C7H14INaO6 [C222_1, #20] | r2SCAN+rVV10 | H 1s orbital occupancy per atom: 0.6 | band center ε_1s − E_VBM of occupied H states: -5.47 eV | C 2p orbital occupancy per atom: 2.6 | band center ε_2p − E_VBM of occupied C states: -5.50 eV | O 2p orbital occupancy per atom: 4.7 | band center ε_2p − E_VBM of occupied O states: -3.86 eV
Co3Ni2Ir6 [P-1, #2] | DFT (r2SCAN) | ρλ figure of merit along the worst transport axis: 18.5 ×10⁻¹⁶ Ω m²
Ba2Pt2In [C2/c] | HISS | density of states N(E) averaged over approximately EF ± 0.2 eV: 0.271 states/eV per atom
Ba2VN3 [Cmce, #64], Ni-for-vanadium substitution (Ni_V) | r2SCAN with HSE06 band edges | E(2−/3−) - E_VBM: 2.24 eV
Zr4C3Sb [P6_3/mmc, #194] | DFT (r2SCAN) | reflectance at a wavelength of 450 nm: 42 % | reflectance at a wavelength of 550 nm: 46 % | reflectance at a wavelength of 633 nm: 54 % | reflectance at a wavelength of 650 nm: 55 %
Ge3I4Br2 [Fdd2, #43] | r2SCAN+rVV10 | ρ_calc: 4.79 g/cm³ | energy relative to competing phases: 22 meV atom⁻¹ | atomization energy per atom: 2.70 eV atom⁻¹
Nb2IrS7 [C2/m] | r2SCAN+D4 | ρ_calc: 5.33 g/cm³ | energy relative to competing phases: 27 meV atom⁻¹
UCr4C4 [I4/m] | DFT (r2SCAN) | N(EF) with SOC: 0.48 per eV per atom